Simulation summary

Calculations on the random-alloy phase of CuGa$_{0.625}$Al$_{0.375}$S$_{2}$ in No. 122 with DFT-HSE06 yield a bandgap calculated with spin–orbit coupling (SOC) of 2.44 eV and a theoretical band-gap bowing of 0.34 eV.
Calculations on Sn$_{2}$Te$_{3}$ in No. 62 with DFT-HSE06 yield a bandgap calculated with spin–orbit coupling (SOC) of 0.00 eV.
With DFT-HSE06, we obtain for InSe2 in Cmcm a bandgap calculated with spin–orbit coupling (SOC) of 0.00 eV.
Calculations on MgAu$_{6}$Sb in No. 123 with DFT-r2SCAN yield a bandgap calculated with spin–orbit coupling (SOC) of 0.00 eV.
With DFT-HSE06, we obtain for a random alloy of CdSiAs1.5P0.5 in I-42d a bandgap calculated with spin–orbit coupling (SOC) of 1.71 eV.
Calculations on BaPd$_{3}$Au$_{2}$ in No. 191 with DFT-r2SCAN yield a bandgap calculated with spin–orbit coupling (SOC) of 0.00 eV.
Calculations on Hf$_{2}$ZrPd$_{3}$ in No. 65 with DFT-r2SCAN yield a bandgap calculated with spin–orbit coupling (SOC) of 0.00 eV.
Calculations on K$_{4}$PaNb$_{3}$O$_{12}$ in No. 229 with DFT-r2SCAN yield a bandgap calculated with spin–orbit coupling (SOC) of 2.50 eV.